- tetragonal GaNiRhTi (#119): r²SCAN reflectance at a wavelength of 450 nm 50 %, reflectance at a wavelength of 550 nm 56 %, reflectance at a wavelength of 633 nm 51 %, reflectance at a wavelength of 650 nm 51 %
- orthorhombic CaGaZn (#62): r²SCAN reflectance at a wavelength of 450 nm 57 %, reflectance at a wavelength of 550 nm 62 %, reflectance at a wavelength of 633 nm 56 %, reflectance at a wavelength of 650 nm 56 %